{"compound": "AlCoGe", "space_group": "#62", "method": "r²SCAN", "formation energy per atom [eV/atom]": -0.26}